BaVSe3 [Cmc21] / r2SCAN+rVV10 / formation energy relative to the convex hull: 0.0 meV per atom / cohesion energy: 4.54 eV atom⁻¹ / density of states at the Fermi energy: 0.04 per eV per atom / γ_bare: 0.50 mJ/(mol K²) / crystallographic density Dx: 5.64 g/cm3
Pd3Co2In2 [C2/m], -1.5% biaxial strain in the (100) plane / PBEsol+DMFT / Sommerfeld coefficient γ: 82.74 mJ/(mol K²)